Na2MgGeS4 (I-42m) by DFT-LDA → unit cell volume (Z = 2) 306.8 Å³, volume per atom 19.17 Å³
orthorhombic CdBaOS (No. 63) by r²SCAN → cell volume (Z = 4) 348.5 Å³
tetragonal YBaS₂F (No. 123) by r²SCAN+rVV10 → unit cell volume 122.8 Å³, number of formula units Z 1, volume per atom 24.55 Å³
BaSr2CaS4 (Cmmm) by MS0 → unit cell volume 447.6 Å³, number of formula units Z 2